First-principles data

## Cd<sub>3</sub>In<sub>3</sub>P<sub>3</sub>SeS<sub>2</sub> in Cm
DFT-PBEsol results
effective mass of electrons: 0.06 m0

## C<sub>4</sub>H<sub>4</sub>N<sub>2</sub>OS in P2<sub>1</sub>/c
r2SCAN+rVV10 results
effective mass of electrons: 2.00 m0